Simulation summary

the Bethe-Salpeter equation (on r²SCAN's bands) gives H2Se4O9 [P1, triclinic] a BSE-calculated electron–hole binding energy of the lowest-lying spin-singlet exciton of 1.568 eV, a first bright exciton energy above S_1 of 0.000 meV, an energy difference ΔE between the first non-dark singlet state and the lowest singlet state of 0.000 meV, a total oscillator strength of the first bright excitonic transition of 2.43 per nm³, a lowest bright exciton oscillator strength for optimally polarised light of 7.3 per nm³ and a singlet–triplet exchange splitting of the lowest exciton of 514.7 meV.